Calculated properties

Compound & Space group & Functional & Volume of the unit cell (hexagonal axes) [Å³] & Number of formula units Z \\
\hline
HgZnS2 (mercury zinc sulfide) & R3m, No. 160 & Stillinger-Weber (force field) & 267.8 & 3 \\